1. MgZn3O4 [P-43m], temperature: 300, mass of: Mg, mass: 112.4: Boltzmann equation in the hybrid HSE06, with Mg's mass set to 112.4 relative coherence contribution to the lattice thermal conductivity at room temperature (BTE, HSE06, mass of one element modified) 1.00 %, relative contribution of four-phonon processes to the scattering of heat-carrying modes at room temperature, from the HSE06 Boltzmann transport equation with the atomic mass of one element modified 7.8 %, 50% heat accumulation mean free path Λ_50 at room temperature from the Boltzmann transport equation (HSE06, mass substitution on one element) 138.5 nm, lattice thermal conductivity along the a axis at room temperature from the Boltzmann transport equation using HSE06, with the mass of one element altered 43.88 W/mK, HSE06 phonon thermal conductivity in the b direction at room temperature from Boltzmann transport theory with one element's mass artificially altered 43.88 W/mK, c-axis lattice thermal conductivity κ_l at room temperature from Boltzmann transport with the HSE06 hybrid functional and a modified mass for one element 43.88 W/mK